According to SCAN, MoGe3 (Pm-3n) has a cell volume V (Z = 2) of 125.2 Å³.
At the PET-OMAD-S (machine-learned potential) level, triclinic InGa<sub>3</sub>Al<sub>2</sub>P<sub>6</sub> (P1) shows a cell volume V (12 atoms) of 252.5 Å³.